First-principles data

| compound | symmetry | case | theory | result |
|---|---|---|---|---|
| (101̄1)-oriented SrRu₃O₁₂ surface | R3c | O termination above a half-occupied layer of O, O, Ru (out of RuO), O, 2 O, Sr, Ru (out of RuO) and O and, on the other side, O (out of RuO) termination above Ru, O, O, O, O (out of RuO), a half-occupied layer of O and RuO | DFT (r2SCAN) | mean surface energy γ 0.14 J/m²; half the trace of the mean surface stress tensor (tensile positive) -0.1 N/m |
| (110)-oriented Ta₄N₅ surface | I4/m | N termination above Ta and, on the other side, TaN termination above TaN | DFT (r2SCAN) | mean surface energy γ 2.32 J/m²; half the trace of the mean surface stress tensor (tensile positive) 3.0 N/m |
| (100)-oriented ordered Hf₀.₁₂₅Ti₀.₈₇₅N surface | Fm3̄m | HfTi₃N₄ termination above Ti₄N₄ and, on the other side, Ti₄N₄ termination above HfTi₃N₄ | DFT (r2SCAN) | mean surface energy γ 1.49 J/m²; half the trace of the mean surface stress tensor (tensile positive) 3.8 N/m |
| (001)-oriented Y₄PtS₂ surface | Cmcm | a half-occupied layer of Y termination above S, Y and S and, on the other side, a half-occupied layer of Y termination above YPt | DFT (r2SCAN) | mean surface energy γ 1.20 J/m²; half the trace of the mean surface stress tensor (tensile positive) -0.1 N/m |
| (101̄1)-oriented C14 MgCo₂ surface | P6₃/mmc | Co termination above MgCo and, on the other side, MgCo termination above Mg | DFT (r2SCAN) | mean surface energy γ 1.87 J/m²; half the trace of the mean surface stress tensor (tensile positive) 1.6 N/m |
| (211)-oriented quadruple perovskite SrCu₃Fe₄O₁₂ surface | Im3̄ | O termination above O and, on the other side, O termination above O and SrCuFe₂ | DFT (r2SCAN) | mean surface energy γ 1.22 J/m²; half the trace of the mean surface stress tensor (tensile positive) 0.3 N/m |
| (001)-oriented Ba₄As₂Te surface | I4₁/amd | a half-occupied layer of Te termination above 2 Ba | r2SCAN+rVV10 | mean surface energy γ 0.50 J/m²; energy of occupied surface states above the valence band maximum 0.12 eV; energy separation of unfilled surface states below the conduction-band bottom 0.39 eV; half the trace of the mean surface stress tensor (tensile positive) 0.4 N/m |
| (100)-oriented Heusler Pd₂HfSn surface | Fm3̄m | HfSn termination above 2 Pd and, on the other side, 2 Pd termination above HfSn | DFT (r2SCAN) | mean surface energy γ 1.64 J/m²; half the trace of the mean surface stress tensor (tensile positive) 2.3 N/m |
| Nb2Co7 | Fmmm | (111) surface, ending in Co over Nb and, on the other side, ending in 4 Co over Co | DFT (r2SCAN) | mean surface energy γ 2.62 J/m²; half the trace of the mean surface stress tensor (tensile positive) 2.1 N/m |
| Ba2CaPt7B2 | R-3m | (10-11) surface, ending in Ca over Pt and, on the other side, ending in Pt over Ba | DFT (r2SCAN) | mean surface energy γ 1.31 J/m²; half the trace of the mean surface stress tensor (tensile positive) 2.5 N/m |
| (001)-oriented SrPd₂Bi₂ surface | P4/nmm | Sr termination above Bi and, on the other side, Pd termination above 2 Bi | r2SCAN+rVV10 | mean surface energy γ 0.94 J/m²; half the trace of the mean surface stress tensor (tensile positive) 0.0 N/m |
| BaPt3Au2 | P6/mmm | (0001) surface, ending in 3 Pt over BaAu2 and, on the other side, ending in BaAu2 over 3 Pt | DFT (r2SCAN) | mean surface energy γ 1.53 J/m²; half the trace of the mean surface stress tensor (tensile positive) 1.5 N/m |
| (101̄0)-oriented Y₃Mg₃IrPdCu surface | P6̄ | MgCu termination above Y and, on the other side, Mg termination above Pd | DFT (r2SCAN) | mean surface energy γ 1.09 J/m²; half the trace of the mean surface stress tensor (tensile positive) 0.5 N/m |
| (31̄0)-oriented Nd₄PdO₇ surface | P1̄ | O termination above Nd₃O₅ (out of Nd₆Pd₂O₁₀), Nd and O and, on the other side, O termination above O, Nd₃Pd₂O₅ (out of Nd₆Pd₂O₁₀), Nd, O and O | DFT (r2SCAN) | mean surface energy γ 1.19 J/m²; energy of occupied surface states above the valence band maximum 0.17 eV; energy separation of unfilled surface states below the conduction-band bottom 0.62 eV; half the trace of the mean surface stress tensor (tensile positive) 1.5 N/m |
| (101̄1)-oriented Zr₂Co₃Sn₂ surface | R3m | a half-occupied layer of Sn termination above Zr and, on the other side, a half-occupied layer of Sn termination above Co, Zr, Co, Sn and Co | DFT (r2SCAN) | mean surface energy γ 1.89 J/m²; half the trace of the mean surface stress tensor (tensile positive) 1.7 N/m |
| Cu2CdSiTe2S2 | C2 | (110) surface, ending in half a plane of Cd over Te and, on the other side, ending in half a plane of Cd over S | DFT (r2SCAN) | mean surface energy γ 0.42 J/m²; energy separation of unfilled surface states below the conduction-band bottom 0.21 eV; half the trace of the mean surface stress tensor (tensile positive) 0.1 N/m |
| (001)-oriented ordered Mg₀.₄Cd₀.₆Se surface | I4̄m2 | a half-occupied layer of Cd termination above Se and Cd and, on the other side, a half-occupied layer of Cd termination above Se, Mg, Se, Cd, Se and Mg | r2SCAN+rVV10 | mean surface energy γ 0.61 J/m²; half the trace of the mean surface stress tensor (tensile positive) 0.0 N/m |
| (110)-oriented Cu₂HgSnTe₂S₂ surface | C2 | Hg termination above Te and, on the other side, S termination above Cu, S and Sn | r2SCAN+rVV10 | mean surface energy γ 0.57 J/m²; half the trace of the mean surface stress tensor (tensile positive) 0.7 N/m |
| (001)-oriented TaW₈Mo₃ surface | C2/m | W₂Mo termination above W₂Mo and TaW₂ and, on the other side, W₂Mo termination above TaW₂ | DFT (r2SCAN) | mean surface energy γ 3.39 J/m²; half the trace of the mean surface stress tensor (tensile positive) 4.1 N/m |
| kalininite (ZnCr₂S₄) | - | (100)-oriented surface, a half-occupied layer of Zn termination above 2 S | DFT (r2SCAN) | mean surface energy γ 0.87 J/m²; energy of occupied surface states above the valence band maximum 0.68 eV; half the trace of the mean surface stress tensor (tensile positive) -0.2 N/m |
| EuRu2Ge2 | I4/mmm | (101) surface, ending in Eu over Ru and, on the other side, ending in Ru over Ge | DFT (r2SCAN) | mean surface energy γ 1.88 J/m²; half the trace of the mean surface stress tensor (tensile positive) 0.9 N/m |
| (112̄0)-oriented Y₃Mg₃PtZn₂ surface | P6̄2m | a half-occupied layer of Mg termination above 2 Mg and, on the other side, a half-occupied layer of Mg termination above 2 Y | DFT (r2SCAN) | mean surface energy γ 1.15 J/m²; half the trace of the mean surface stress tensor (tensile positive) 1.0 N/m |
| (112̄1)-oriented HfNiGa surface | P6̄2m | NiGa termination above Hf and, on the other side, 2 Ni termination above 2 Hf | DFT (r2SCAN) | mean surface energy γ 1.97 J/m²; half the trace of the mean surface stress tensor (tensile positive) 1.9 N/m |
| HfSn | P213 | (111) surface, ending in Hf over 3 Sn and, on the other side, ending in Sn over 3 Hf | DFT (r2SCAN) | mean surface energy γ 1.43 J/m²; half the trace of the mean surface stress tensor (tensile positive) 1.6 N/m |